Cs2TeO2F4 [C2/m] | r²SCAN+rVV10 | unit cell volume (Z = 2) 335.3 Å³ | volume per atom 18.63 Å³